Computed values

According to DFT-r2SCAN, Mg3Zn2Ga (Cmmm) has an orbital-resolved DOS at EF for Zn 3d (eV⁻¹ per Zn atom) of 0.005, an orbital-resolved DOS at EF for Ga 4s (eV⁻¹ per Ga atom) of 0.082 and an orbital-resolved DOS at EF for Ga 4p (eV⁻¹ per Ga atom) of 0.52.
According to DFT-r2SCAN, Zn15Mg2Ba2 (R-3m, #166) has an orbital-resolved DOS at EF for Ba 5d (eV⁻¹ per Ba atom) of 0.98 and an orbital-resolved DOS at EF for Zn 3d (eV⁻¹ per Zn atom) of 0.007.
According to DFT-r2SCAN, Al3Mo2Nb4C3 (C2/c, #15) has an orbital-resolved DOS at EF for Nb 4d (eV⁻¹ per Nb atom) of 0.52, an orbital-resolved DOS at EF for Mo 4d (eV⁻¹ per Mo atom) of 0.74, an orbital-resolved DOS at EF for Al 3p (eV⁻¹ per Al atom) of 0.086 and an orbital-resolved DOS at EF for C 2p (eV⁻¹ per C atom) of 0.059.
At the DFT-r2SCAN level, Ga3Ru4B2 (P4/mmm, #123) shows an orbital-resolved DOS at EF for Ru 4d (eV⁻¹ per Ru atom) of 0.44, an orbital-resolved DOS at EF for Ga 4s (eV⁻¹ per Ga atom) of 0.010, an orbital-resolved DOS at EF for Ga 4p (eV⁻¹ per Ga atom) of 0.073 and an orbital-resolved DOS at EF for B 2p (eV⁻¹ per B atom) of 0.098.
At the DFT-r2SCAN level, AlZnGd (P63/mmc, #194) shows an orbital-resolved DOS at EF for Gd 5d (eV⁻¹ per Gd atom) of 0.73, an orbital-resolved DOS at EF for Gd 4f (eV⁻¹ per Gd atom) of 0.026, an orbital-resolved DOS at EF for Zn 3d (eV⁻¹ per Zn atom) of 0.014 and an orbital-resolved DOS at EF for Al 3p (eV⁻¹ per Al atom) of 0.37.
According to DFT-r2SCAN, CuZn6Al2 (C2/m) has an orbital-resolved DOS at EF for Cu 3d (eV⁻¹ per Cu atom) of 0.067, an orbital-resolved DOS at EF for Zn 3d (eV⁻¹ per Zn atom) of 0.007 and an orbital-resolved DOS at EF for Al 3p (eV⁻¹ per Al atom) of 0.23.
According to DFT-r2SCAN, Al2PtPdCa (P4/nmm, #129) has an orbital-resolved DOS at EF for Ca 3d (eV⁻¹ per Ca atom) of 0.37, an orbital-resolved DOS at EF for Pd 4d (eV⁻¹ per Pd atom) of 0.28, an orbital-resolved DOS at EF for Pt 5d (eV⁻¹ per Pt atom) of 0.20 and an orbital-resolved DOS at EF for Al 3p (eV⁻¹ per Al atom) of 0.49.
According to r2SCAN+rVV10, In2CuAsSe2 (I-4m2, #119) has an orbital-resolved DOS at EF for Cu 3d (eV⁻¹ per Cu atom) of 0.010, an orbital-resolved DOS at EF for In 5s (eV⁻¹ per In atom) of 0.00, an orbital-resolved DOS at EF for In 5p (eV⁻¹ per In atom) of 0.00, an orbital-resolved DOS at EF for As 4s (eV⁻¹ per As atom) of 0.00, an orbital-resolved DOS at EF for As 4p (eV⁻¹ per As atom) of 0.003 and an orbital-resolved DOS at EF for Se 4p (eV⁻¹ per Se atom) of 0.005.
According to DFT-r2SCAN, Ru3MnSi2 (P4/mmm, #123) has an orbital-resolved DOS at EF for Mn 3d (eV⁻¹ per Mn atom) of 0.53, an orbital-resolved DOS at EF for Ru 4d (eV⁻¹ per Ru atom) of 0.51 and an orbital-resolved DOS at EF for Si 3p (eV⁻¹ per Si atom) of 0.10.
According to DFT-r2SCAN, CuIr3Y2P4 (P-4m2, #115) has an orbital-resolved DOS at EF for Y 4d (eV⁻¹ per Y atom) of 0.39, an orbital-resolved DOS at EF for Ir 5d (eV⁻¹ per Ir atom) of 0.49, an orbital-resolved DOS at EF for Cu 3d (eV⁻¹ per Cu atom) of 0.17 and an orbital-resolved DOS at EF for P 3p (eV⁻¹ per P atom) of 0.23.
At the DFT-r2SCAN level, PtCo2Sb6 (P-31m, #162) shows an orbital-resolved DOS at EF for Co 3d (eV⁻¹ per Co atom) of 0.64, an orbital-resolved DOS at EF for Pt 5d (eV⁻¹ per Pt atom) of 0.10, an orbital-resolved DOS at EF for Sb 5s (eV⁻¹ per Sb atom) of 0.020 and an orbital-resolved DOS at EF for Sb 5p (eV⁻¹ per Sb atom) of 0.44.
At the DFT-r2SCAN level, GaIr2SrGe (P4/nmm, #129) shows an orbital-resolved DOS at EF for Sr 4d (eV⁻¹ per Sr atom) of 0.29, an orbital-resolved DOS at EF for Ir 5d (eV⁻¹ per Ir atom) of 0.33, an orbital-resolved DOS at EF for Ga 4s (eV⁻¹ per Ga atom) of 0.064, an orbital-resolved DOS at EF for Ga 4p (eV⁻¹ per Ga atom) of 0.32, an orbital-resolved DOS at EF for Ge 4s (eV⁻¹ per Ge atom) of 0.054 and an orbital-resolved DOS at EF for Ge 4p (eV⁻¹ per Ge atom) of 0.20.
At the DFT-r2SCAN level, CrNiPt2 (P4/mmm) shows an orbital-resolved DOS at EF for Cr 3d (eV⁻¹ per Cr atom) of 0.94, an orbital-resolved DOS at EF for Ni 3d (eV⁻¹ per Ni atom) of 0.86 and an orbital-resolved DOS at EF for Pt 5d (eV⁻¹ per Pt atom) of 0.45.
At the DFT-r2SCAN level, Zn9Cu2La3 (Immm, #71) shows an orbital-resolved DOS at EF for La 5d (eV⁻¹ per La atom) of 1.27, an orbital-resolved DOS at EF for La 4f (eV⁻¹ per La atom) of 0.11, an orbital-resolved DOS at EF for Cu 3d (eV⁻¹ per Cu atom) of 0.084 and an orbital-resolved DOS at EF for Zn 3d (eV⁻¹ per Zn atom) of 0.010.
At the DFT-r2SCAN level, BiPd3Se (Imma, #74) shows an orbital-resolved DOS at EF for Pd 4d (eV⁻¹ per Pd atom) of 0.39, an orbital-resolved DOS at EF for Bi 6s (eV⁻¹ per Bi atom) of 0.034, an orbital-resolved DOS at EF for Bi 6p (eV⁻¹ per Bi atom) of 0.50 and an orbital-resolved DOS at EF for Se 4p (eV⁻¹ per Se atom) of 0.57.
At the DFT-r2SCAN level, CdSnGeAsP (P1) shows an orbital-resolved DOS at EF for As 4p (eV⁻¹ per As atom) of 0.031 and an orbital-resolved DOS at EF for P 3p (eV⁻¹ per P atom) of 0.037.